Simulation summary

Compound & Space group & Theory & Remark & Result \\
\hline
PbSn$_{4}$Se$_{5}$ & I4/mmm & SCAN & - & unit cell volume (20 atoms) 550.1 Å³; volume per atom 27.50 Å³ \\
TaRuP & Pnma & r2SCAN & - & unit cell volume 167.4 Å³; number of formula units Z 4 \\
FeIr$_{7}$ & Fm-3m & r2SCAN & not the ground state & conventional cell volume 450.1 Å³; number of atoms in the cell 32 \\
AlZrC2 & R-3m & PBE & - & unit cell volume (hexagonal axes, 12 atoms) 138.8 Å³; volume per atom 11.57 Å³ \\
Ag$_{6}$GeSO$_{8}$ & I4$_{1}$/amd & MS-PBEl & - & conventional cell volume (64 atoms) 916.5 Å³ \\
NdCdPO & P4/nmm & r2SCAN & - & cell volume 154.7 Å³; number of formula units Z 2 \\
3R-GaSe & - & r²SCAN+D3(BJ) & - & unit cell volume (hexagonal axes) 294.0 Å³; number of formula units Z 6 \\
BaAuCu & P-6m2 & PET-OMat-S (machine-learned potential) & - & unit cell volume (3 atoms) 81.68 Å³ \\
MgZn$_{2}$InGaO$_{6}$ & Pm & MACE-MPA-0+D3(BJ) (machine-learned potential) & - & unit cell volume 266.3 Å³; number of atoms in the cell 22 \\
Si3O3(PO4)2 & P-3c1 & r²SCAN+rVV10 & - & cell volume 406.1 Å³; number of formula units Z 2 \\
D1a MoNi$_{4}$ & - & LDA & - & unit-cell volume (10 atoms) 109.4 Å³ \\
calciotantite (CaTa$_{4}$O$_{11}$) & - & AM05 & - & unit cell volume (32 atoms) 410.6 Å³ \\
KWOF5 & Cm & r²SCAN+rVV10 & - & unit cell volume 234.7 Å³; number of formula units Z 2 \\
MgP$_{2}$ & Pna2$_{1}$ & r2SCAN & - & unit cell volume (12 atoms) 277.3 Å³ \\
BaZn & Pm-3m & PBEsol & - & unit cell volume (2 atoms) 63.97 Å³ \\
In$_{5}$AlN$_{6}$ & P3m1 & PBEsol & - & cell volume V (Z = 1) 175.6 Å³ \\